DFT results

Formula & Space group & Case & Functional & Remark & Result \\
\hline
Ba₂Se₃S & #1 & - & HSE06 with spin–orbit coupling & - & Seebeck coefficient along the most conductive principal axis at 900 K without doping -863 uV/K; undoped Seebeck coefficient along the second-best conducting direction at 900 K 296 uV/K; undoped Seebeck coefficient along the third-best conducting direction at 900 K 347 uV/K \\
MnLa₆Ge₂S₁₄ & #143 & - & r2SCAN & - & m* of holes parallel to the (001) plane 7.1 mₑ; hole effective mass along the c axis 8.8 mₑ \\
PaPdBa₂O₆ & #123 & - & r2SCAN & - & shortest Pd–O bond length 2.04 angstrom; shortest Pa–O bond length 2.13 angstrom; shortest Ba–O bond length 2.77 angstrom \\
Ag₂P₂O₇ & #12 & neutral oxygen vacancy (V_{O}) (site 3 of 3), 33-atom simulation cell, with respect to the elemental phases & HSE06 & doubtful: it includes the strain energy of another functional's geometry & energy of formation 1.90 eV \\
stannite HgCu₂GeS₄ & #121 & sulfur vacancy (V_{S}), at the allowed chemical potentials that minimize its formation energy & r2SCAN with HSE06 band edges & - & formation energy with the Fermi level at midgap 1.03 eV \\
PtCa₃O₆ & #148 & - & r2SCAN & - & net magnetization 0.17 T; Fermi-level spin polarization -100 % \\
Heusler SnTiCo₂ & - & - & r2SCAN & - & plasma frequency ω_p 2.99 eV; rms electron group velocity at E_F 4.79 ×10⁵ m/s; interconnect figure of merit ρλ 26.9 ×10⁻¹⁶ Ω m²; spin polarisation of the current 100 % \\
Sc2Cu3Ga5 & Cmc21 & - & r2SCAN & - & D(E_F) 0.36 per eV per atom \\